Computed values

compound & symmetry & method & remark & total spin moment per formula unit [μB] \\
\hline
V₂P₃O₁₀ & P2₁/m & r2SCAN+U & - & 0.00 \\
Mn₅As & Cmmm & DFT (PBEsol) & doubtful & 2.83 \\
Pb₃CoNb₂O₉ & Cm & r2SCAN meta-GGA & another spin order may be lower & 3.0 \\
Tl₃HfS₂ & R3m & r2SCAN+rVV10 & - & 0.00 \\
CoGa3 & P42/mnm & r2SCAN meta-GGA & - & 0.00 \\
Lu₄Bi₃ & I-43d & r2SCAN+rVV10 & - & 2.79 \\
FeGaCrO₆ & I2₁2₁2₁ & DFT (PBE) & - & 0.00 \\
Cu2Sb-type manganese aluminum germanide & P4/nmm & DFT-LDA & - & 1.65 \\
rhodium hexafluoride & Im-3m & r2SCAN meta-GGA & - & 0.00 \\
NiCr₂ZrO₆ & P2/c & r2SCAN+U+rVV10 & - & 0.00 \\
CrTaN₂ & Cm & DFT (PBEsol) & - & 0.00 \\
SbAs₃Se₆ & P2₁ & DFT-LDA & - & 0.00 \\